DFT results

Compound & Symmetry & Theory & Result & expt. \\
\hline
K$_2$TlVO$_4$ & Pmmn & r2SCAN & ΔE$_{hull}$ 0.0 meV/atom; crystal binding energy relative to isolated atoms 4.62 eV atom⁻¹; mass density 4.49 g/cm^3; formation energy per atom including spin-orbit coupling -2.128 eV atom⁻¹ & - \\
nickel trifluoride & C2 & r2SCAN+U & ΔE$_{hull}$ 76 meV/atom; mass density 4.28 g/cm^3 & - \\
Sr$_6$Mg$_2$P & P2$_1$/c & r2SCAN & ΔE$_{hull}$ 76 meV/atom; crystal binding energy relative to isolated atoms 2.27 eV atom⁻¹; mass density 2.53 g/cm^3 & - \\
K$_2$Mn$_3$Te$_4$ & Ibam & r2SCAN+rVV10 & ΔE$_{hull}$ 0.0 meV/atom; crystal binding energy relative to isolated atoms 3.36 eV atom⁻¹; mass density 4.42 g/cm^3; formation energy per atom including spin-orbit coupling -0.879 eV atom⁻¹ & - \\
PbSeO3 & P21/m & r2SCAN & ΔE$_{hull}$ 0.0 meV/atom; crystal binding energy relative to isolated atoms 3.89 eV atom⁻¹; mass density 6.95 g/cm^3; formation energy per atom including spin-orbit coupling -1.045 eV atom⁻¹ & density = 7.07 g/cm³ (molybdomenite, synthetic), formation enthalpy = -532.08 kJ/mol (single crystal, 298 K, solution calorimetry) \\
Rb$_3$ScNp$_2$S$_6$ & C2/m & r2SCAN+rVV10 & ΔE$_{hull}$ 12 meV/atom; crystal binding energy relative to isolated atoms 4.86 eV atom⁻¹; mass density 4.95 g/cm^3; formation energy per atom including spin-orbit coupling -1.887 eV atom⁻¹ & - \\
C$_6$H$_6$N$_4$ & P2$_1$/c & r2SCAN+rVV10 & ΔE$_{hull}$ 161 meV/atom; crystal binding energy relative to isolated atoms 5.00 eV atom⁻¹; mass density 1.48 g/cm^3 & - \\
Ag$_2$Cd(CO$_3$)$_2$ & R$\bar{3}$ & r2SCAN & ΔE$_{hull}$ 37 meV/atom; crystal binding energy relative to isolated atoms 4.67 eV atom⁻¹; mass density 5.56 g/cm^3 & - \\
Ba4Sb2SiSe11 & Cmc21 & r2SCAN+rVV10 & ΔE$_{hull}$ 0.0 meV/atom; crystal binding energy relative to isolated atoms 4.05 eV atom⁻¹; mass density 5.29 g/cm^3; formation energy per atom including spin-orbit coupling -1.321 eV atom⁻¹ & Ba4Sb2SiSe11 (orthorhombic): density = 5.291 g/cm³ (170 K, X-ray density) \\
C$_{10}$H$_{16}$Br$_4$Se & C2/c & r2SCAN+rVV10 & ΔE$_{hull}$ 65 meV/atom; crystal binding energy relative to isolated atoms 4.10 eV atom⁻¹; mass density 2.55 g/cm^3 & - \\
Li$_2$TlInTe$_4$ & I$\bar{4}$ & r2SCAN+rVV10 & ΔE$_{hull}$ 49 meV/atom; crystal binding energy relative to isolated atoms 2.91 eV atom⁻¹; mass density 5.28 g/cm^3; formation energy per atom including spin-orbit coupling -0.628 eV atom⁻¹ & - \\
La$_2$Ti$_3$O$_9$ & I23 & r2SCAN & ΔE$_{hull}$ 103 meV/atom; crystal binding energy relative to isolated atoms 6.87 eV atom⁻¹; mass density 5.03 g/cm^3 & - \\
MgHgSe$_2$ & I$\bar{4}$2d & r2SCAN+rVV10 & ΔE$_{hull}$ 36 meV/atom; crystal binding energy relative to isolated atoms 2.82 eV atom⁻¹; mass density 5.79 g/cm^3; formation energy per atom including spin-orbit coupling -0.832 eV atom⁻¹ & - \\
BaSiTe$_3$ & P$\bar{1}$ & r2SCAN+rVV10 & ΔE$_{hull}$ 65 meV/atom; crystal binding energy relative to isolated atoms 3.79 eV atom⁻¹; mass density 5.11 g/cm^3; formation energy per atom including spin-orbit coupling -0.870 eV atom⁻¹ & - \\
Tl$_2$VBr$_6$ & C2/m & r2SCAN+U+rVV10 & ΔE$_{hull}$ 17 meV/atom; mass density 5.94 g/cm^3; formation energy per atom including spin-orbit coupling -0.866 eV atom⁻¹ & - \\
C$_3$H$_9$F$_6$N$_3$O$_2$V$_2$ & P222$_1$ & r2SCAN+U+rVV10 & ΔE$_{hull}$ 105 meV/atom; mass density 2.26 g/cm^3 & - \\
CoGaCr$_2$O$_6$ & R3 & r2SCAN+U & ΔE$_{hull}$ 58 meV/atom; mass density 5.77 g/cm^3 & - \\
AgPbZnCl$_5$ & C2/c & r2SCAN+rVV10 & ΔE$_{hull}$ 75 meV/atom; crystal binding energy relative to isolated atoms 2.99 eV atom⁻¹; mass density 4.19 g/cm^3; formation energy per atom including spin-orbit coupling -1.135 eV atom⁻¹ & - \\
K$_2$NaSb & P6$_3$/mmc & r2SCAN+rVV10 & ΔE$_{hull}$ 0.0 meV/atom; crystal binding energy relative to isolated atoms 2.02 eV atom⁻¹; mass density 2.51 g/cm^3; formation energy per atom including spin-orbit coupling -0.582 eV atom⁻¹ & - \\
Cs$_2$Hg$_3$I$_8$·H$_2$O & Cm & r2SCAN+rVV10 & ΔE$_{hull}$ 0.0 meV/atom; crystal binding energy relative to isolated atoms 2.29 eV atom⁻¹; mass density 5.41 g/cm^3; formation energy per atom including spin-orbit coupling -0.852 eV atom⁻¹ & - \\
C$_5$H$_7$Cl$_2$NO$_2$ & P2$_1$/c & r2SCAN+rVV10 & ΔE$_{hull}$ 184 meV/atom; crystal binding energy relative to isolated atoms 4.47 eV atom⁻¹; mass density 1.66 g/cm^3 & - \\
CaBiF$_5$ & C2/c & r2SCAN & ΔE$_{hull}$ 137 meV/atom; crystal binding energy relative to isolated atoms 4.43 eV atom⁻¹; mass density 4.39 g/cm^3; formation energy per atom including spin-orbit coupling -3.089 eV atom⁻¹ & - \\
La$_2$HfO$_5$ & Cmcm & r2SCAN & ΔE$_{hull}$ 107 meV/atom; crystal binding energy relative to isolated atoms 7.24 eV atom⁻¹; mass density 6.34 g/cm^3; formation energy per atom including spin-orbit coupling -3.689 eV atom⁻¹ & - \\
K$_2$AgRhBr$_6$ & P$\bar{3}$m1 & r2SCAN+rVV10 & ΔE$_{hull}$ 33 meV/atom; crystal binding energy relative to isolated atoms 3.04 eV atom⁻¹; mass density 4.20 g/cm^3 & - \\